[PBEsol] rhombohedral ordered Zr₀.₅Ti₀.₅N [R3̄m], dilute P impurity: heat of solution of P = 0.89 eV, heat of solution of P at saturation = 2.66 eV, change of volume by one atom of P = 11.6 Å³